First-principles data

When CsHgGaF6 (space group P312, trigonal) is calculated with GLLB-SC, the conduction-band effective mass is 1.06 m0.

We ran GGA-PBEsol on LiCd2InSe4 (space group I-42m, tetragonal) (+1.5% biaxial strain in the (001) plane) and found that its conduction-band effective mass is 0.13 m0.

When nickel(II) metavanadate (space group P-1, triclinic) is calculated with r²SCAN+U, the conduction-band effective mass is 4.40 m0.

We ran GGA-PBEsol on CaV3O8 (space group P21/m, monoclinic) (remark: doubtful: the gap is so narrow that the bands may be inverted) and found that its conduction-band effective mass is 2.81 m0.